1. CsScCdF6 [P312]: HSE06 hybrid DFT unit cell volume 187.6 Å³, number of formula units Z 1
2. Sc3TaRu4 [I4/mmm]: r2SCAN meta-GGA unit cell volume (16 atoms) 256.8 Å³
3. beta-silver orthovanadate: r2SCAN meta-GGA unit cell volume 243.0 Å³, number of formula units Z 2, volume per atom 15.19 Å³
4. LaGaOTe2 [Pca21]: MACE-MPA-0 (machine-learned potential) unit cell volume 506.3 Å³, number of atoms in the cell 20, volume per atom 25.31 Å³
5. CsICl6 [R-3m]: DFT-LDA unit cell volume (hexagonal axes, Z = 3) 671.3 Å³, volume per atom 27.97 Å³
6. ScZrP2 [P4/mmm]: r2SCAN meta-GGA unit cell volume (4 atoms) 74.34 Å³, volume per atom 18.59 Å³
7. HfGeO4 [P-4m2]: DFT (PBE) unit cell volume (Z = 1) 65.34 Å³
8. Cs2PdPt2S4 [C2/m]: optB88-vdW unit cell volume 486.2 Å³, number of atoms in the cell 18, volume per atom 27.01 Å³
9. LuGaO3 [P63cm]: r2SCAN meta-GGA unit cell volume (30 atoms) 354.0 Å³
10. BaPd2Sn [Pnma]: r2SCAN meta-GGA unit cell volume (16 atoms) 392.3 Å³
11. Ca2OTe [I-42d]: SevenNet-l3i5 (machine-learned potential) unit cell volume (Z = 4) 394.6 Å³
12. NiCo2Pd [P4mm]: DFT (PBEsol) unit cell volume 46.23 Å³, number of formula units Z 1
13. CaMn2Bi2 [P21/m]: r2SCAN meta-GGA (remark: not the ground state; doubtful) unit cell volume (Z = 2) 261.4 Å³
14. La2Cd2Ge [Cmcm]: MACE-MPA-0 (machine-learned potential) unit cell volume (Z = 4) 570.3 Å³
15. Sn2SSe3 [P3m1]: PET-MAD-S 1.6+D3(BJ) (machine-learned potential) unit cell volume 302.8 Å³, number of atoms in the cell 12
16. Ni2Ga2O5 [P21/m]: r2SCAN+U unit cell volume (Z = 8) 714.2 Å³
17. Ba2CaI3Br3 [P-62m]: r2SCAN+rVV10 unit cell volume (Z = 1) 308.1 Å³
18. Ti4CdSnC2 [P-6m2]: DFT-LDA unit cell volume (8 atoms) 113.0 Å³
19. Sc5Nb2O12 [C2/m]: r2SCAN meta-GGA unit cell volume (Z = 2) 439.5 Å³, volume per atom 11.57 Å³
20. Ca2Pd [P-62m]: DFT (PBEsol) unit cell volume 233.4 Å³, number of formula units Z 3
21. Nb2Ti2CN3 [Pm]: DFT (PBEsol) unit cell volume 82.33 Å³, number of formula units Z 1
22. MgZr3Co8 [R3m]: r2SCAN meta-GGA unit cell volume (hexagonal axes) 493.2 Å³, number of formula units Z 3
23. L12 WCo3: DFT (PBEsol) unit cell volume 44.71 Å³, number of atoms in the cell 4
24. cesium tetrabromocuprate (Cs2CuBr4) [P4/mmm]: r2SCAN+rVV10 unit cell volume 287.8 Å³, number of formula units Z 1, volume per atom 41.11 Å³